Heusler Co2TiAl (Fm-3m) by r²SCAN => energy above hull 0.0 meV/atom, cohesive energy 5.04 eV/atom, states at Fermi level 0.25 per eV per atom, unenhanced Sommerfeld coefficient 2.36 mJ/(mol K²), density 6.49 g/cm³
Sc3MgRu (Pmma) by r²SCAN => energy above hull 68 meV/atom, cohesive energy 4.29 eV/atom, states at Fermi level 0.65 per eV per atom, unenhanced Sommerfeld coefficient 7.60 mJ/(mol K²), density 4.03 g/cm³
FeP$_{2}$Rh (P2$_{1}$/m) by PBEsol+DMFT => electronic heat capacity coefficient γ 2.476 mJ/(mol K²)
CaFeSb2 (P4/nmm), at 2 GPa by PBEsol+DMFT => electronic heat capacity coefficient γ 11.072 mJ/(mol K²)
NiPtW$_{2}$ (Pmm2) by PBEsol+DMFT => electronic heat capacity coefficient γ 6.948 mJ/(mol K²)
Ni$_{2}$PdSn$_{4}$ (001) surface (C2/m), 5.1 Å film by PBEsol+DMFT => electronic heat capacity coefficient γ 12.817 mJ/(mol K²)
INSr$_{2}$ (R$\bar{3}$m) by r²SCAN+rVV10 => isochoric heat capacity (50 K) 37.2 J/(mol K), isochoric heat capacity (100 K) 67.2 J/(mol K), isochoric heat capacity (200 K) 87.6 J/(mol K), isochoric heat capacity (298 K) 93.6 J/(mol K), isochoric heat capacity (600 K) 98.0 J/(mol K), isochoric heat capacity (1000 K) 99.2 J/(mol K)
Sr5Mg19Ge12 (P-62m) by r²SCAN => energy above hull 1 meV/atom, cohesive energy 2.92 eV/atom, states at Fermi level 0.06 per eV per atom, unenhanced Sommerfeld coefficient 5.0 mJ/(mol K²), density 3.63 g/cm³
SbSeTe$_{2}$Y$_{4}$ (P2/m) by r²SCAN+rVV10 => energy above hull 33 meV/atom, cohesive energy 5.14 eV/atom, states at Fermi level 0.43 per eV per atom, unenhanced Sommerfeld coefficient 8.08 mJ/(mol K²), density 6.05 g/cm³, formation energy with spin-orbit coupling -1.651 eV/atom
CuFe$_{3}$Ti$_{4}$ (P4/mmm) by r²SCAN => energy above hull 25 meV/atom, cohesive energy 4.76 eV/atom, states at Fermi level 0.71 per eV per atom, unenhanced Sommerfeld coefficient 13.36 mJ/(mol K²), density 6.49 g/cm³
CoPt7 (I4/mmm) by PBEsol+DMFT => electronic heat capacity coefficient γ 97.92 mJ/(mol K²)
N$_{6}$Sc$_{5}$Y (P$\bar{3}$m1) by r²SCAN => lowest optical phonon at the zone centre (negative if imaginary) 101.1 cm⁻¹, mean linear thermal expansion coefficient at 300 K 8.006 10⁻⁶/K, mean Grüneisen parameter at 300 K 1.819, heat capacity at constant pressure at 300 K 235.0 J/(mol K), entropy at 298.15 K 206.3 J/(mol K)
Y2Ni7P4 (Pmn21) by r²SCAN => energy above hull 0.0 meV/atom, cohesive energy 5.12 eV/atom, states at Fermi level 0.54 per eV per atom, unenhanced Sommerfeld coefficient 16.5 mJ/(mol K²), density 6.92 g/cm³
Cu$_{5}$Pd$_{6}$Pt (P2/m) by r²SCAN => energy above hull 20 meV/atom, cohesive energy 4.24 eV/atom, states at Fermi level 0.66 per eV per atom, unenhanced Sommerfeld coefficient 18.6 mJ/(mol K²), density 11.69 g/cm³, formation energy with spin-orbit coupling -0.096 eV/atom
NOP (I4$_{1}$/a) by first-order quasi-harmonic phonons in HSE06 (with r²SCAN's k-mesh correction) => mean linear thermal expansion at 300 K by HSE06 4.7 10⁻⁶/K, mean linear thermal expansion from 300 to 1000 K by HSE06 7.1 10⁻⁶/K, mean Grüneisen parameter at 300 K by HSE06 0.19, thermal pressure coefficient at 300 K by HSE06 0.26 MPa/K, Reuss bulk modulus at 300 K by HSE06 18.7 GPa, heat capacity at constant pressure at 300 K by HSE06 41.1 J/(mol K); vs measured: NOP (cristobalite-type, I-42d): bulk modulus = 83 GPa (298 K, nonhydrostatic compression, Birch-Murnaghan fit spanning a subtle transition at 12-20 GPa, synchrotron X-ray diffraction)
As$_{6}$I$_{2}$MgO$_{18}$Sr$_{3}$ (P3) by r²SCAN+rVV10, harmonic => ratio of the lowest phonon gap's upper edge to its lower (1 if there is no gap) by r2SCAN 1, zero-point energy by r2SCAN 75.0 meV per atom, vibrational entropy at 298 K by r2SCAN 558 J/(mol K)
Cd$_{3}$Cu$_{4}$Rh (I4/mmm) by PBEsol+DMFT => electronic heat capacity coefficient γ 7.088 mJ/(mol K²)
MgPt$_{3}$Si$_{4}$Y$_{2}$ (P$\bar{4}$m2) by r²SCAN => energy above hull 15 meV/atom, cohesive energy 5.61 eV/atom, states at Fermi level 0.27 per eV per atom, unenhanced Sommerfeld coefficient 6.3 mJ/(mol K²), density 8.49 g/cm³, formation energy with spin-orbit coupling -1.034 eV/atom
Si$_{3}$SrW$_{5}$ (Pmma) by PET-MAD, harmonic, on a structure that the potential relaxed and DFT didn't => ratio of the lowest phonon gap's upper edge to its lower (1 if there is no gap) by a learned potential 1, zero-point energy by a learned potential 34.7 meV per atom, vibrational entropy at 298 K by a learned potential 279.0 J/(mol K)
orthorhombic Nd-Mn-Sn compound NdMn6Sn6 (Immm) by r²SCAN => energy above hull 11 meV/atom, states at Fermi level 0.60 per eV per atom, unenhanced Sommerfeld coefficient 18.5 mJ/(mol K²), density 7.61 g/cm³, net moment without 4f moments 2.24 μB per formula unit, formation energy with spin-orbit coupling -0.193 eV/atom
N$_{5}$ScTi$_{4}$ (Immm) by r²SCAN, harmonic, at constant volume => harmonic heat capacity at 298 K by r2SCAN 183 J/(mol K)
non-crystalline Si$_{21.7}$Zr$_{8.9}$B$_{8.1}$O$_{36.7}$N$_{24.5}$ by r²SCAN+rVV10 (remark: a learned potential made the glass) => vibrational entropy at 300 K 1.61 k_B per atom, zero-point energy 104 meV/atom
CaMoNiP$_{2}$ (I$\bar{4}$m2) by r²SCAN => energy above hull 88 meV/atom, cohesive energy 4.64 eV/atom, states at Fermi level 0.42 per eV per atom, unenhanced Sommerfeld coefficient 4.95 mJ/(mol K²), density 4.96 g/cm³
BaAuGa2Ge (I-4m2) by r²SCAN => energy above hull 75 meV/atom, cohesive energy 3.51 eV/atom, states at Fermi level 0.34 per eV per atom, unenhanced Sommerfeld coefficient 4.00 mJ/(mol K²), density 7.95 g/cm³, formation energy with spin-orbit coupling -0.513 eV/atom